Crystal  Space group  Theory  Remark  Result
Au2Sc3Zn2  Cmmm  DFT (r2SCAN)  -  volume of the unit cell (Z = 2) 255.9 Å³
CaSe4Sn3  Pm-3m  DFT (r2SCAN)  -  volume of the unit cell 216.5 Å³; number of formula units Z 1
Se  Pm-3m  SevenNet-l3i5 (machine-learned potential)  -  volume of the unit cell (1 atom) 22.61 Å³
AgPbSeF  P4/nmm  optB88-vdW  -  volume of the unit cell (Z = 2) 167.3 Å³
BiIrSbZr6  P-6  PET-OMat-S (machine-learned potential)  -  volume of the unit cell (Z = 1) 201.8 Å³
IrK4O5  I4  DFT (r2SCAN)  -  volume of the unit cell 347.8 Å³; number of formula units Z 2
AlIn2N5Sc2  R3m  DFT (r2SCAN)  -  volume of the unit cell (hexagonal axes, 30 atoms) 338.0 Å³; volume per atom 11.27 Å³
AlAs3In3N  P3m1  GFN1-xTB (tight binding)  -  volume of the unit cell 181.5 Å³; number of atoms in the cell 8; volume per atom 22.69 Å³
CN2SSr6  P4/mmm  DFT (PBEsol)  -  volume of the unit cell (10 atoms) 243.6 Å³
LiZnSb  F-43m  DFT-LDA  -  volume of the unit cell 239.4 Å³; number of atoms in the cell 12; volume per atom 19.95 Å³
Al2CdO4  Imma  DFT (PBEsol)  -  volume of the unit cell 295.9 Å³; number of formula units Z 4
Ba2Cd4GeO14Si3  Pm  DFT (r2SCAN)  -  volume of the unit cell 387.0 Å³; number of formula units Z 1; volume per atom 16.12 Å³
double perovskite La2MnNiO6  P21/c  r²SCAN+rVV10  -  volume of the unit cell (20 atoms) 229.0 Å³
BiCsLi4RbSb  Pmm2  hybrid DFT (HSE06)  -  volume of the unit cell (8 atoms) 252.8 Å³
CaNaP  P-62m  LAK  -  volume of the unit cell (Z = 3) 219.5 Å³
AuINi2O6  R3  hybrid DFT (HSE06)  doubtful  volume of the unit cell (hexagonal axes) 353.0 Å³; number of formula units Z 3
rock-salt NSc  Fm-3m  DFT (PBEsol)  -  volume of the unit cell (Z = 4) 89.05 Å³; volume per atom 11.13 Å³
Cl6Hg3Se2Zr  P21/c  r²SCAN+rVV10  -  volume of the unit cell 646.3 Å³; number of atoms in the cell 24
tau-AlMn  P4/mmm  DFT (r2SCAN)  -  volume of the unit cell 27.78 Å³; number of formula units Z 1
B6NbTi2  P6/mmm  DFT (r2SCAN)  -  volume of the unit cell (Z = 1) 78.84 Å³
Br2Ga2Hg3Te5  C2  r²SCAN+rVV10  -  volume of the unit cell 794.4 Å³; number of formula units Z 2
BeCa2PdPt2  Cmcm  DFT (r2SCAN)  -  volume of the unit cell 418.1 Å³; number of atoms in the cell 24
Al15CoO32Sn8  P1  DFT (r2SCAN)  -  volume of the unit cell 791.3 Å³; number of atoms in the cell 56
As3CdGeIn2Sb  Cm  hybrid DFT (HSE06)  -  volume of the unit cell (16 atoms) 452.4 Å³